First-principles data

SiC in P3m1 was studied in WC, where its cell volume equals 105.2 Å³ and its number of atoms in the cell equals 10.